compound & symmetry & theory & remark & result \\
\hline
Ta₂V & I4/mmm & HISS & - & unit-cell volume (6 atoms) 98.83 Å³; volume per atom 16.47 Å³ \\
MgNi₂CoC & P4/mmm & hybrid DFT (HSE06) & doubtful: the cells may be in different spin or electronic states, so their differences needn't come from the stated change & volume of the conventional unit cell (5 atoms) 52.84 Å³ \\
Sr4N2BrI & R-3m & r2SCAN+SOC & - & unit cell volume (hexagonal axes) 618.8 Å³; number of formula units Z 3 \\
Pt₅FePd & Cm & DFT-PBEsol & - & unit cell volume (14 atoms) 203.7 Å³; volume per atom 14.55 Å³ \\
BiSr₆As₂I₃ & C2/m & r2SCAN+rVV10 & - & cell volume 889.2 Å³; number of formula units Z 2 \\
Sn₂MgSc & P4/mmm & DFT (r2SCAN) & - & cell volume (4 atoms) 90.68 Å³ \\
RbAuTe & P63/mmc & PBEsol+D3(BJ) & - & unit cell volume (6 atoms) 184.1 Å³ \\
Ru₇Ge₃Si & P6̄m2 & hybrid DFT (HSE06) & doubtful & cell volume (Z = 1) 161.2 Å³ \\
Cu₃Y₂TlO₆ & C2/m & r2SCAN+U & - & cell volume V 369.4 Å³; number of formula units Z 2 \\
InMg₃Se₄ & P4̄3m & r2SCAN+rVV10 & - & unit-cell volume (8 atoms) 223.0 Å³ \\
MoCrBaTe₄ & P1 & DFT (r2SCAN) & - & conventional cell volume (Z = 10) 2222 Å³ \\
CaAl₉TiO₁₈B & P6₃/m & DFT (r2SCAN) & - & cell volume V 543.0 Å³; number of atoms in the cell 60 \\
YAgS₂O₈ & P2₁/m & DFT (r2SCAN) & - & cell volume (Z = 2) 319.4 Å³ \\
Ni₂Co₁₅La₂ & R3̄m & DFT (r2SCAN) & - & volume of the unit cell (hexagonal axes) 751.8 Å³; number of formula units Z 3 \\
GaCuI₂ & I4/mcm & r2SCAN+rVV10 & - & cell volume V (Z = 4) 446.2 Å³ \\
W₁₀O₂₉ & P2/m & BLYP & - & unit-cell volume (78 atoms) 1131 Å³ \\
ZrPt6Cu & P4/mmm & EAM (force field) & - & unit cell volume 123.9 Å³; number of formula units Z 1 \\
CeHTe & P6₃/mmc & DFT (r2SCAN) & - & conventional cell volume 133.4 Å³; number of formula units Z 2; volume per atom 22.23 Å³ \\
RhRu & P2/m & DFT (LDA) & - & cell volume V 78.94 Å³; number of atoms in the cell 6 \\
HfAg & P4/nmm & optB86b-vdW & - & cell volume V 76.44 Å³; number of formula units Z 2 \\
Sn₂Rh₄TiZr & P4/mmm & DFT (r2SCAN) & - & unit cell volume 129.8 Å³; number of formula units Z 1 \\
Hg₂CdSe₂Te & Cmc2₁ & PET-OMat-S (machine-learned potential) & - & volume of the conventional unit cell 780.7 Å³; number of atoms in the cell 24 \\
In₈AgLa₂ & P4/mmm & revTPSS & - & unit cell volume (11 atoms) 277.6 Å³ \\
CoTcBaAs₂ & I4̄m2 & DFT-PBEsol & - & volume of the conventional unit cell 200.8 Å³; number of formula units Z 2; volume per atom 20.08 Å³ \\